Within r2SCAN+rVV10, VTe4 [P4/mcc] is found to have a magnetization M of 0.00 μB per atom.